First-principles data

We ran r2SCAN+rVV10 on tetragonal HoCoGa₃Ge [#139] and found that its unit cell volume is 393.8 Å³ and its number of atoms in the cell is 24.

We ran r2SCAN meta-GGA on tetragonal CaAl₂HfO₆ [#121] and found that its unit cell volume (Z = 2) is 193.9 Å³.

We ran GFN1-xTB (tight binding) on triclinic TiMoWSnS₈ [#2] and found that its unit cell volume (Z = 1) is 227.4 Å³.

We ran GGA-PBEsol on Zr2NbC3 [I4/mmm] and found that its unit cell volume (Z = 2) is 145.2 Å³.